r2SCAN meta-GGA predicts that Pd6Cu5Au (space group Cmmm) has a real permittivity ε′ at 633 nm of -8.6 and an optical dielectric constant (imaginary part, 633 nm) of 19.
r2SCAN meta-GGA predicts that CsBaAu3H6 (space group R3) has an effective mass of electrons of 0.54 m₀.
r2SCAN with HSE06 band edges predicts that the Mg self-interstitial (Mg_i) in Mg2Ge3O8 (space group C2/m) (at the allowed chemical potentials that minimize its formation energy) (remark: further charges may be stable) has a formation energy with the Fermi level at midgap of 1.54 eV.
rVV10 predicts that AlBiSe (space group P21/m) (uniaxial [010] strain of +1.2%) (remark: without LO-TO splitting) has a highest optical phonon frequency at Γ of 362 cm⁻¹.
r2SCAN meta-GGA gives Ca3NiCu3 (space group C2/m) a Ca 3d partial density of states at the Fermi level per eV per Ca atom of 0.35, a Ni 3d partial density of states at the Fermi level per eV per Ni atom of 0.48 and a Cu 3d partial density of states at the Fermi level per eV per Cu atom of 0.071.
r2SCAN meta-GGA predicts that a SnF4(112) slab (space group I41/amd) (terminated by F over F and Sn) has an occupied surface-state energy relative to the VBM of 0.14 eV and an average surface stress (fxx + fyy)/2 (positive in tension) of 0.4 N/m.
r2SCAN+rVV10 predicts that Rb2LaYS4 (space group P2/m) has a ΔEf of -2.17 eV atom⁻¹.
r2SCAN+rVV10 gives a neutral vacant Na site (Vac_Na) in NaBaTbBr6 (space group P-31c) (Na-rich limit) a defect formation enthalpy ΔHf of 4.98 eV.
GW (G0W0 from r2SCAN) gives AgInSiSe4 (space group I-4) a calculated band gap of 2.54 eV.
r2SCAN meta-GGA gives ScCuIn (space group Pmma) a product of resistivity and electron mean free path along the least favourable axis of 129 ×10⁻¹⁶ Ω m².
r2SCAN meta-GGA predicts that Hf (space group P63/mmc) has a highest phonon energy ħω_max of 16 meV.
r2SCAN meta-GGA predicts that Hf2Ru6C (space group Fm-3m) has a cell volume per atom of 14.0 Å³ per atom.